Computed values

zinc hexafluorogermanate in R-3, negative charge carriers (e⁻)
functional: HSE06 + spin-orbit coupling
Seebeck coefficient at 900 K (doping 1e+18 per cm³): -555 μV/K
Seebeck coefficient at 900 K (doping 1e+19 per cm³): -358 μV/K
Seebeck coefficient at 900 K (doping 1e+20 per cm³): -172 μV/K

SrCa(O2)2 in C2/m, free holes
functional: HSE06 + spin-orbit coupling
Seebeck coefficient at 900 K (doping 1e+18 per cm³): 833 μV/K
Seebeck coefficient at 900 K (doping 1e+19 per cm³): 635 μV/K
Seebeck coefficient at 900 K (doping 1e+20 per cm³): 436 μV/K
Seebeck coefficient at 900 K (doping 1e+21 per cm³): 240 μV/K

ThB2O5 in C2/c, negative charge carriers (e⁻)
functional: r2SCAN + spin-orbit coupling
remark: The electrons are so heavy that they may hop rather than move in bands, which the calculation assumes
Seebeck coefficient at 900 K (doping 1e+18 per cm³): -860 μV/K
Seebeck coefficient at 900 K (doping 1e+19 per cm³): -662 μV/K
Seebeck coefficient at 900 K (doping 1e+20 per cm³): -463 μV/K
Seebeck coefficient at 900 K (doping 1e+21 per cm³): -263 μV/K

Ag2Al2GeO6 in C2/m, negative charge carriers (e⁻)
functional: r2SCAN + spin-orbit coupling
Seebeck coefficient at 900 K (doping 1e+18 per cm³): -568 μV/K
Seebeck coefficient at 900 K (doping 1e+19 per cm³): -371 μV/K
Seebeck coefficient at 900 K (doping 1e+20 per cm³): -185 μV/K

stannite copper zinc germanium selenide in I-42m, negative charge carriers (e⁻)
functional: HSE06 + spin-orbit coupling
Seebeck coefficient at 900 K (doping 1e+18 per cm³): -415 μV/K
Seebeck coefficient at 900 K (doping 1e+19 per cm³): -270 μV/K
Seebeck coefficient at 900 K (doping 1e+20 per cm³): -151 μV/K

In2SeS in R3m, holes
functional: HSE06 + spin-orbit coupling
Seebeck coefficient at 900 K (doping 1e+18 per cm³): -26 μV/K
Seebeck coefficient at 900 K (doping 1e+19 per cm³): 237 μV/K
Seebeck coefficient at 900 K (doping 1e+20 per cm³): 231 μV/K
Seebeck coefficient at 900 K (doping 1e+21 per cm³): 85 μV/K

BaSr2O3 in P-3m1, negative charge carriers (e⁻)
functional: HSE06 + spin-orbit coupling
Seebeck coefficient at 900 K (doping 1e+18 per cm³): -665 μV/K
Seebeck coefficient at 900 K (doping 1e+19 per cm³): -467 μV/K
Seebeck coefficient at 900 K (doping 1e+20 per cm³): -272 μV/K
Seebeck coefficient at 900 K (doping 1e+21 per cm³): -103 μV/K

Ba3Cd2Sb4 in C2/m, negative charge carriers (e⁻)
functional: r2SCAN + spin-orbit coupling
remark: The undoped crystal's own electrons and holes change the coefficient by 10 μV/K or more up to 10²⁰ per cm³ at 300 K, up to 10²⁰ at 600 K and up to 10²⁰ at 900 K, and the second set's often at heavier doping and lower temperature too. Those values hang on the overlap, and on giving electrons and holes the same relaxation time. r2SCAN can close a real gap. HSE06 gives these bands no gap
Seebeck coefficient at 900 K (doping 1e+18 per cm³): -14 μV/K
Seebeck coefficient at 900 K (doping 1e+19 per cm³): -15 μV/K
Seebeck coefficient at 900 K (doping 1e+20 per cm³): -26 μV/K
Seebeck coefficient at 900 K (doping 1e+21 per cm³): -31 μV/K

Pd3PtS4 in P42/m, negative charge carriers (e⁻)
functional: HSE06 + spin-orbit coupling
Seebeck coefficient at 900 K (doping 1e+18 per cm³): -262 μV/K
Seebeck coefficient at 900 K (doping 1e+19 per cm³): -390 μV/K
Seebeck coefficient at 900 K (doping 1e+20 per cm³): -222 μV/K
Seebeck coefficient at 900 K (doping 1e+21 per cm³): -105 μV/K

Ba3Si2As4 in C2/c, free holes
functional: r2SCAN + spin-orbit coupling
remark: The undoped crystal's own electrons and holes change the coefficient by 10 μV/K or more up to 10¹⁹ per cm³ at 900 K, and the second set's often at heavier doping and lower temperature too. Those values hang on the gap, and on giving electrons and holes the same relaxation time. r2SCAN usually makes a gap too narrow. HSE06 gives these bands a gap of 1.32 eV
Seebeck coefficient at 900 K (doping 1e+18 per cm³): 105 μV/K
Seebeck coefficient at 900 K (doping 1e+19 per cm³): 548 μV/K
Seebeck coefficient at 900 K (doping 1e+20 per cm³): 365 μV/K
Seebeck coefficient at 900 K (doping 1e+21 per cm³): 170 μV/K

ScIrGe in Pnma, electrons
functional: r2SCAN + spin-orbit coupling
remark: The undoped crystal's own electrons and holes change the coefficient by 10 μV/K or more up to 10²¹ per cm³ at 300 K, up to 10²¹ at 600 K and up to 10²¹ at 900 K, and the second set's often at heavier doping and lower temperature too. Those values hang on the overlap, and on giving electrons and holes the same relaxation time. HSE06 gives these bands no gap
Seebeck coefficient at 900 K (doping 1e+18 per cm³): -5 μV/K
Seebeck coefficient at 900 K (doping 1e+19 per cm³): -6 μV/K
Seebeck coefficient at 900 K (doping 1e+20 per cm³): -7 μV/K
Seebeck coefficient at 900 K (doping 1e+21 per cm³): -22 μV/K

BaIr2B2 in I4/mmm, holes
functional: r2SCAN + spin-orbit coupling
remark: The undoped crystal's own electrons and holes change the coefficient by 10 μV/K or more up to 10²¹ per cm³ at 300 K, up to 10²¹ at 600 K and up to 10²¹ at 900 K, and the second set's often at heavier doping and lower temperature too. Those values hang on the overlap, and on giving electrons and holes the same relaxation time. r2SCAN can close a real gap. HSE06 gives these bands no gap
Seebeck coefficient at 900 K (doping 1e+18 per cm³): 10 μV/K
Seebeck coefficient at 900 K (doping 1e+19 per cm³): 10 μV/K
Seebeck coefficient at 900 K (doping 1e+20 per cm³): 11 μV/K
Seebeck coefficient at 900 K (doping 1e+21 per cm³): 13 μV/K

tristrontium aluminate in I4/mmm, negative charge carriers (e⁻)
functional: r2SCAN + spin-orbit coupling
Seebeck coefficient at 900 K (doping 1e+18 per cm³): -659 μV/K
Seebeck coefficient at 900 K (doping 1e+19 per cm³): -461 μV/K
Seebeck coefficient at 900 K (doping 1e+20 per cm³): -271 μV/K
Seebeck coefficient at 900 K (doping 1e+21 per cm³): -105 μV/K

stannite Cu2HgSiTe4, negative charge carriers (e⁻)
functional: r2SCAN + spin-orbit coupling
remark: The undoped crystal's own electrons and holes change the coefficient by 10 μV/K or more up to 10¹⁸ per cm³ at 300 K, up to 10¹⁹ at 600 K and up to 10¹⁹ at 900 K, and the second set's often at heavier doping and lower temperature too. Those values hang on the gap, and on giving electrons and holes the same relaxation time. r2SCAN usually makes a gap too narrow. HSE06 gives these bands a gap of 0.65 eV
Seebeck coefficient at 900 K (doping 1e+18 per cm³): -96 μV/K
Seebeck coefficient at 900 K (doping 1e+19 per cm³): -139 μV/K
Seebeck coefficient at 900 K (doping 1e+20 per cm³): -133 μV/K

potassium fluoride in Fm-3m, free holes
functional: r2SCAN + spin-orbit coupling
remark: The holes are so heavy that they may hop rather than move in bands, which the calculation assumes
Seebeck coefficient at 900 K (doping 1e+18 per cm³): 998 μV/K
Seebeck coefficient at 900 K (doping 1e+19 per cm³): 800 μV/K
Seebeck coefficient at 900 K (doping 1e+20 per cm³): 601 μV/K
Seebeck coefficient at 900 K (doping 1e+21 per cm³): 403 μV/K

NaYTiO4 in Pbcm, negative charge carriers (e⁻)
functional: r2SCAN + spin-orbit coupling
Seebeck coefficient at 900 K (doping 1e+18 per cm³): -668 μV/K
Seebeck coefficient at 900 K (doping 1e+19 per cm³): -470 μV/K
Seebeck coefficient at 900 K (doping 1e+20 per cm³): -272 μV/K
Seebeck coefficient at 900 K (doping 1e+21 per cm³): -85 μV/K

NASICON-type KSn2(PO4)3, negative charge carriers (e⁻)
functional: HSE06 + spin-orbit coupling
Seebeck coefficient at 900 K (doping 1e+18 per cm³): -555 μV/K
Seebeck coefficient at 900 K (doping 1e+19 per cm³): -358 μV/K
Seebeck coefficient at 900 K (doping 1e+20 per cm³): -173 μV/K

hexagonal bismuth phosphate in P3121, free holes
functional: r2SCAN + spin-orbit coupling
Seebeck coefficient at 900 K (doping 1e+18 per cm³): 835 μV/K
Seebeck coefficient at 900 K (doping 1e+19 per cm³): 636 μV/K
Seebeck coefficient at 900 K (doping 1e+20 per cm³): 438 μV/K
Seebeck coefficient at 900 K (doping 1e+21 per cm³): 242 μV/K

SrMgGe in Pnma, negative charge carriers (e⁻)
functional: r2SCAN + spin-orbit coupling
remark: The undoped crystal's own electrons and holes change the coefficient by 10 μV/K or more up to 10¹⁹ per cm³ at 600 K and up to 10²⁰ at 900 K, and the second set's often at heavier doping and lower temperature too. Those values hang on the gap, and on giving electrons and holes the same relaxation time. r2SCAN usually makes a gap too narrow. HSE06 gives these bands a gap of 0.35 eV
Seebeck coefficient at 900 K (doping 1e+18 per cm³): -65 μV/K
Seebeck coefficient at 900 K (doping 1e+19 per cm³): -136 μV/K
Seebeck coefficient at 900 K (doping 1e+20 per cm³): -276 μV/K
Seebeck coefficient at 900 K (doping 1e+21 per cm³): -147 μV/K

Cs2NaErCl6 in Fm-3m, free holes
functional: hybrid DFT (HSE06)
Seebeck coefficient at 900 K (doping 1e+18 per cm³): 838 μV/K
Seebeck coefficient at 900 K (doping 1e+19 per cm³): 639 μV/K
Seebeck coefficient at 900 K (doping 1e+20 per cm³): 441 μV/K
Seebeck coefficient at 900 K (doping 1e+21 per cm³): 243 μV/K

SrCaAgBi in F-43m, free holes
functional: HSE06 + spin-orbit coupling
Seebeck coefficient at 900 K (doping 1e+18 per cm³): -32 μV/K
Seebeck coefficient at 900 K (doping 1e+19 per cm³): -24 μV/K
Seebeck coefficient at 900 K (doping 1e+20 per cm³): 46 μV/K
Seebeck coefficient at 900 K (doping 1e+21 per cm³): 89 μV/K

HgCd2Se2S in Cmc21, holes
functional: HSE06 + spin-orbit coupling
Seebeck coefficient at 900 K (doping 1e+18 per cm³): 669 μV/K
Seebeck coefficient at 900 K (doping 1e+19 per cm³): 478 μV/K
Seebeck coefficient at 900 K (doping 1e+20 per cm³): 285 μV/K
Seebeck coefficient at 900 K (doping 1e+21 per cm³): 129 μV/K

NbO2I in Pnma, electrons
functional: HSE06 + spin-orbit coupling
Seebeck coefficient at 900 K (doping 1e+18 per cm³): -702 μV/K
Seebeck coefficient at 900 K (doping 1e+19 per cm³): -505 μV/K
Seebeck coefficient at 900 K (doping 1e+20 per cm³): -315 μV/K
Seebeck coefficient at 900 K (doping 1e+21 per cm³): -162 μV/K

K2Au2P2Se6 in C2/m, negative charge carriers (e⁻)
functional: HSE06 + spin-orbit coupling
Seebeck coefficient at 900 K (doping 1e+18 per cm³): -587 μV/K
Seebeck coefficient at 900 K (doping 1e+19 per cm³): -390 μV/K
Seebeck coefficient at 900 K (doping 1e+20 per cm³): -205 μV/K
Seebeck coefficient at 900 K (doping 1e+21 per cm³): -69 μV/K

SrGa4O7 in Pmn21, free holes
functional: r2SCAN + spin-orbit coupling
remark: The holes are so heavy that they may hop rather than move in bands, which the calculation assumes
Seebeck coefficient at 900 K (doping 1e+18 per cm³): 820 μV/K
Seebeck coefficient at 900 K (doping 1e+19 per cm³): 621 μV/K
Seebeck coefficient at 900 K (doping 1e+20 per cm³): 423 μV/K
Seebeck coefficient at 900 K (doping 1e+21 per cm³): 224 μV/K

Ga3PTe3 in Cm, free holes
functional: r2SCAN + spin-orbit coupling
remark: The undoped crystal's own electrons and holes change the coefficient by 10 μV/K or more up to 10¹⁹ per cm³ at 300 K, up to 10²⁰ at 600 K and up to 10²⁰ at 900 K, and the second set's often at heavier doping and lower temperature too. Those values, of which some even have their sign reversed, hang on the gap, and on giving electrons and holes the same relaxation time. r2SCAN usually makes a gap too narrow. HSE06 gives these bands a gap of 0.38 eV
Seebeck coefficient at 900 K (doping 1e+18 per cm³): -86 μV/K
Seebeck coefficient at 900 K (doping 1e+19 per cm³): -67 μV/K
Seebeck coefficient at 900 K (doping 1e+20 per cm³): 98 μV/K
Seebeck coefficient at 900 K (doping 1e+21 per cm³): 68 μV/K

As2Te2Se in R-3m, free holes
functional: r2SCAN + spin-orbit coupling
remark: The undoped crystal's own electrons and holes change the coefficient by 10 μV/K or more up to 10¹⁸ per cm³ at 600 K and up to 10¹⁹ at 900 K, and the second set's often at heavier doping and lower temperature too. Those values, of which some even have their sign reversed, hang on the gap, and on giving electrons and holes the same relaxation time. r2SCAN usually makes a gap too narrow. HSE06 gives these bands a gap of 0.61 eV
Seebeck coefficient at 900 K (doping 1e+19 per cm³): 240 μV/K
Seebeck coefficient at 900 K (doping 1e+20 per cm³): 309 μV/K
Seebeck coefficient at 900 K (doping 1e+21 per cm³): 143 μV/K

SrZrTeO6 in P-31c, negative charge carriers (e⁻)
functional: HSE06 + spin-orbit coupling
Seebeck coefficient at 900 K (doping 1e+18 per cm³): -661 μV/K
Seebeck coefficient at 900 K (doping 1e+19 per cm³): -463 μV/K
Seebeck coefficient at 900 K (doping 1e+20 per cm³): -270 μV/K
Seebeck coefficient at 900 K (doping 1e+21 per cm³): -94 μV/K

sodium orthotitanate in P-1, negative charge carriers (e⁻)
functional: r2SCAN + spin-orbit coupling
Seebeck coefficient at 900 K (doping 1e+18 per cm³): -576 μV/K
Seebeck coefficient at 900 K (doping 1e+19 per cm³): -379 μV/K
Seebeck coefficient at 900 K (doping 1e+20 per cm³): -191 μV/K

double perovskite Ba2YSbO6, free holes
functional: r2SCAN + spin-orbit coupling
Seebeck coefficient at 900 K (doping 1e+18 per cm³): 846 μV/K
Seebeck coefficient at 900 K (doping 1e+19 per cm³): 648 μV/K
Seebeck coefficient at 900 K (doping 1e+20 per cm³): 450 μV/K
Seebeck coefficient at 900 K (doping 1e+21 per cm³): 251 μV/K

MgZnSe2 in P3m1, negative charge carriers (e⁻)
functional: r2SCAN + spin-orbit coupling
Seebeck coefficient at 900 K (doping 1e+18 per cm³): -410 μV/K
Seebeck coefficient at 900 K (doping 1e+19 per cm³): -220 μV/K
Seebeck coefficient at 900 K (doping 1e+20 per cm³): -78 μV/K

KCa(CO3)F in P-6m2, holes
functional: r2SCAN + spin-orbit coupling
Seebeck coefficient at 900 K (doping 1e+18 per cm³): 739 μV/K
Seebeck coefficient at 900 K (doping 1e+19 per cm³): 540 μV/K
Seebeck coefficient at 900 K (doping 1e+20 per cm³): 342 μV/K
Seebeck coefficient at 900 K (doping 1e+21 per cm³): 146 μV/K